{"compound": "Ba2Pb", "space_group": "Pnma", "method": "r²SCAN + SOC", "remark": "The undoped crystal's own electrons and holes change the coefficient by 10 μV/K or more up to 10¹⁸ per cm³ at 300 K, up to 10¹⁹ at 600 K and up to 10²⁰ at 900 K, and the second set's often at heavier doping and lower temperature too. Those values, of which some even have their sign reversed, hang on the gap, and on giving electrons and holes the same relaxation time. r2SCAN usually makes a gap too narrow", "S_c (undoped, 300 K) [uV/K]": -184, "S_c (undoped, 600 K) [uV/K]": -186, "S_c (undoped, 900 K) [uV/K]": -188}
{"compound": "Sr3Zn2P4", "space_group": "C2/m", "method": "r²SCAN + SOC", "remark": "The undoped crystal's own electrons and holes change the coefficient by 10 μV/K or more up to 10²⁰ per cm³ at 300 K, up to 10²⁰ at 600 K and up to 10²⁰ at 900 K, and the second set's often at heavier doping and lower temperature too. Those values, of which some even have their sign reversed, hang on the overlap, and on giving electrons and holes the same relaxation time. r2SCAN can close a real gap. HSE06 gives these bands a gap of 0.26 eV", "Seebeck coefficient along the maximum-conductivity direction at zero doping and T = 300 K [uV/K]": 35, "Seebeck coefficient along the maximum-conductivity direction at zero doping and T = 600 K [uV/K]": 49, "Seebeck coefficient along the maximum-conductivity direction at zero doping and T = 900 K [uV/K]": 51, "intrinsic S at room temperature along the principal axis with the second-largest σ [uV/K]": -52, "intrinsic S at T = 600 K along the principal axis with the second-largest σ [uV/K]": -62, "intrinsic S at T = 900 K along the principal axis with the second-largest σ [uV/K]": -66}
{"compound": "o-silicon phosphide", "method": "r²SCAN + SOC", "S (undoped, 900 K) [uV/K]": -479}
{"compound": "AuPS4", "space_group": "P-1", "method": "r²SCAN + SOC", "remark": "The undoped crystal's own electrons and holes change the coefficient by 10 μV/K or more up to 10¹⁸ per cm³ at 900 K, and the second set's often at heavier doping and lower temperature too. Those values hang on the gap, and on giving electrons and holes the same relaxation time. r2SCAN usually makes a gap too narrow. HSE06 gives these bands a gap of 1.90 eV", "Seebeck coefficient along the maximum-conductivity direction at zero doping and T = 600 K [uV/K]": -402, "Seebeck coefficient along the maximum-conductivity direction at zero doping and T = 900 K [uV/K]": -209, "intrinsic S at T = 600 K along the principal axis with the second-largest σ [uV/K]": -139, "intrinsic S at T = 900 K along the principal axis with the second-largest σ [uV/K]": -54, "undoped Seebeck coefficient along the third-best conducting direction at 600 K [uV/K]": 746, "undoped Seebeck coefficient along the third-best conducting direction at 900 K [uV/K]": 535}
{"compound": "3R-silver indium oxide", "method": "HSE06 + SOC", "intrinsic a-axis thermopower at 900 K [uV/K]": -382, "S_c (undoped, 900 K) [uV/K]": -651}
{"compound": "NaCl-type tin monotelluride", "method": "r²SCAN + SOC", "remark": "The undoped crystal's own electrons and holes change the coefficient by 10 μV/K or more up to 10¹⁸ per cm³ at 300 K, up to 10¹⁹ at 600 K and up to 10²⁰ at 900 K, and the second set's often at heavier doping and lower temperature too. Those values hang on the gap, and on giving electrons and holes the same relaxation time. r2SCAN usually makes a gap too narrow. HSE06 gives these bands a gap of 0.06 eV", "S (undoped, 300 K) [uV/K]": 137, "S (undoped, 600 K) [uV/K]": 75, "S (undoped, 900 K) [uV/K]": 57}
{"compound": "half-Heusler TaRuSb", "method": "r²SCAN + SOC", "remark": "The undoped crystal's own electrons and holes change the coefficient by 10 μV/K or more up to 10¹⁹ per cm³ at 900 K, and the second set's often at heavier doping and lower temperature too. Those values hang on the gap, and on giving electrons and holes the same relaxation time. HSE06 gives these bands a gap of 1.27 eV", "S (undoped, 600 K) [uV/K]": -246, "S (undoped, 900 K) [uV/K]": -157}
{"compound": "TaRhSi", "space_group": "Pnma", "method": "HSE06 + SOC", "S (undoped, 300 K) [uV/K]": 9, "S (undoped, 600 K) [uV/K]": 7, "S (undoped, 900 K) [uV/K]": 2}